Computed values

## tetragonal Rb2HgO2 (001)/tetragonal SnO2 (110), fit 2
r2SCAN+rVV10 with HSE06 band edges results
valence offset (film less substrate): 2.54 eV
conduction offset (film less substrate): 3.08 eV

## orthorhombic Zn2SnO4 (101) [spinel (111)]/trigonal Hf2N2S (0001)
r2SCAN+rVV10 with HSE06 band edges results
valence offset (film less substrate): -1.92 eV
conduction offset (film less substrate): -0.86 eV

## cubic SrTe (100)/cubic SrZrO3 (100)
r2SCAN+rVV10 with HSE06 band edges results
valence offset (film less substrate): 2.23 eV
conduction offset (film less substrate): -0.423 eV

## R-3m CdCN2(01-12) on P42/mnm TiO2(110)
r2SCAN+rVV10 with HSE06 band edges results
valence offset (film less substrate): 1.44 eV
conduction offset (film less substrate): 1.66 eV

## Pnma Ca2GeO4(010) on Fd-3m Si(110)
r2SCAN+rVV10 with HSE06 band edges results
valence offset (film less substrate): -3.25 eV
conduction offset (film less substrate): 1.09 eV

## P4/nmm WO3(001) on Fm-3m K2O(111)
r2SCAN+rVV10 with HSE06 band edges results
valence offset (film less substrate): -1.97 eV
conduction offset (film less substrate): -3.52 eV

## tetragonal Ba4As2O (001)/cubic CaS (100), fit 2
r2SCAN+rVV10 with HSE06 band edges results
valence offset (film less substrate): 1.54 eV
conduction offset (film less substrate): -0.719 eV

## cubic Na2S (111)/rhombohedral KErS2 (0001)
r2SCAN+rVV10 with HSE06 band edges results
remark: 4f levels left out
valence offset (film less substrate): 0.103 eV
conduction offset (film less substrate): 0.489 eV